compound; space group; theory; result
Cl5Cs2HgK; Cmc21; r2SCAN+rVV10; "minimum Hg–Cl interatomic distance 2.53 Å; minimum K–Cl interatomic distance 3.02 Å; minimum Cs–Cl interatomic distance 3.32 Å"
FeMn4Zr5; P4/mmm; r²SCAN; "minimum Zr–Fe interatomic distance 2.77 Å; minimum Zr–Mn interatomic distance 2.92 Å"
MnNbTe2; Cmce; r2SCAN+rVV10; "minimum Mn–Te interatomic distance 2.61 Å; minimum Mn–Nb interatomic distance 2.69 Å"
Sc13Zr3; Amm2; r²SCAN; "smallest zirconium–zirconium separation d_min 3.12 Å; minimum Sc–Zr interatomic distance 3.18 Å; smallest scandium–scandium separation d_min 3.20 Å"